First-principles data

With PET-OMat-S (machine-learned potential), we obtain for Sr5Se2S2Te in Immm a shear modulus (Hill average) of 26.55 GPa, a Young's modulus (Hill average) of 65.34 GPa, a Poisson's ratio (Hill average) of 0.231, a longitudinal speed of sound in a polycrystal of 4.259 km/s, a transverse speed of sound in a polycrystal of 2.520 km/s and an elastic Debye temperature of 263.7 K.
With HSE06 hybrid DFT, we obtain for Y3AsO6 in Cmc21 a calculated least direct gap of 4.31 eV and a calculated band gap with spin-orbit coupling of 4.11 eV.